Simulation summary

According to r²SCAN, gadolinium dihydride (GdH2) in Fm-3m, No. 225 has a unit cell volume (Z = 4) of 147.7 Å³.
According to r²SCAN, CdPt2Ca2 in Immm, No. 71 has a volume of the unit cell of 222.6 Å³ and a number of atoms in the cell of 10.
According to r²SCAN, GaAl2NP2 in P3m1, No. 156 has a volume of the conventional unit cell (6 atoms) of 103.3 Å³.
According to r2SCAN+D4, Al2InAsSb2 in Cm, No. 8 has a unit cell volume (12 atoms) of 342.1 Å³ and a volume per atom of 28.51 Å³.
According to r2SCAN+rVV10, ZrPd2BiS6 in Pm, No. 6 has a unit cell volume (Z = 8) of 1734 Å³.
At the MS2 level, Sn4Si3C in P3m1, No. 156 shows a volume of the unit cell of 196.2 Å³ and a number of formula units Z of 1.
According to r²SCAN, Hf12Ba5N18 in P-31m, No. 162 has a unit cell volume (Z = 1) of 506.5 Å³.
According to HSE, B20 cobalt monosilicide has a cell volume of 82.87 Å³ and a number of atoms in the cell of 8.
At the PET-OMat-S (machine-learned potential) level, Pt3AgYb4Sb4 in P-43m, No. 215 shows a volume of the conventional unit cell of 286.2 Å³, a number of atoms in the cell of 12 and a volume per atom of 23.85 Å³.
At the GGA-PBEsol level, RhCuS2 in R-3m, No. 166 shows a unit-cell volume (hexagonal axes, Z = 3) of 212.8 Å³.
According to rigid-ion Morse (force field), ZrAl2CaO6 in P4/mmm, No. 123 has a conventional cell volume of 98.20 Å³ and a number of formula units Z of 1.
At the r²SCAN level, MoNbSiC in P-6m2, No. 187 shows a unit-cell volume (8 atoms) of 106.6 Å³ and a volume per atom of 13.33 Å³.
At the GGA-PBE level, Sc3AlN4 in Cmmm shows a cell volume of 172.6 Å³ and a number of formula units Z of 2.
According to GGA-PBEsol, Cu2Al2Ti in R-3m, No. 166 has a unit cell volume (hexagonal axes, 15 atoms) of 209.1 Å³.
At the r²SCAN level, NaHfON in R-3m shows a cell volume V (hexagonal axes) of 300.7 Å³ and a number of atoms in the cell of 24.
At the GGA-PBEsol level, TiZn6O8 in Fm-3m, No. 225 shows a conventional cell volume of 617.2 Å³ and a number of atoms in the cell of 60.
According to PET-MAD-S 1.6 (machine-learned potential), ZrMoGeSi3 in Amm2 has a conventional cell volume of 181.1 Å³, a number of atoms in the cell of 12 and a volume per atom of 15.09 Å³.
At the HSE level, V6Pb2BaO18 in C2, No. 5 shows a volume of the conventional unit cell (54 atoms) of 830.8 Å³ and a volume per atom of 15.38 Å³.
At the revPBE level, AuK5AsP in P63mc, No. 186 shows a volume of the unit cell (Z = 2) of 577.7 Å³ and a volume per atom of 36.10 Å³.
According to HSE, In2PtLi in Fm-3m, No. 225 has a cell volume V of 278.5 Å³ and a number of atoms in the cell of 16.
According to r2SCAN+rVV10, LiPbBr3 in R-3 has a conventional cell volume (hexagonal axes) of 887.7 Å³ and a number of formula units Z of 6.
At the MACE-MPA-0 (machine-learned potential) level, Mg3InGe8 in R-3m shows a conventional cell volume (hexagonal axes) of 788.4 Å³, a number of formula units Z of 3 and a volume per atom of 21.90 Å³.
According to r²SCAN, TaTiO3F3 in R3, No. 146 has a unit cell volume (hexagonal axes, 24 atoms) of 340.1 Å³ and a volume per atom of 14.17 Å³.
According to r2SCAN+rVV10, 1T-manganese diselenide in P-3m1, No. 164 has a unit cell volume of 62.62 Å³ and a number of atoms in the cell of 3.
At the r2SCAN+SOC level, La4Se3S3 in Pmc21, No. 26 shows a cell volume V of 538.0 Å³ and a number of formula units Z of 2.
According to r²SCAN, Cr5B3 in I4/mcm has a conventional cell volume (Z = 4) of 288.6 Å³.
According to PET-OMAD-S+D3(BJ) (machine-learned potential), cubic CsPbF3 in Pm-3m has a unit cell volume of 109.0 Å³ and a number of formula units Z of 1.
At the r2SCAN+D3(BJ) level, ZrHf2SSe5 in Cm, No. 8 shows a unit cell volume of 446.6 Å³, a number of atoms in the cell of 18 and a volume per atom of 24.81 Å³.
At the r2SCAN+U level, Be2Cu3O5 in P-4m2, No. 115 shows a unit cell volume (Z = 2) of 182.2 Å³.
At the r2SCAN+rVV10 level, Rb2TiCl5F in I4mm shows a cell volume V (Z = 2) of 463.9 Å³ and a volume per atom of 25.77 Å³.
At the r2SCAN+rVV10 level, GdO in R-3m shows a unit cell volume (hexagonal axes, 12 atoms) of 225.8 Å³.
According to GGA-PBE, CuO in F-43m has a unit cell volume of 94.45 Å³ and a number of atoms in the cell of 8.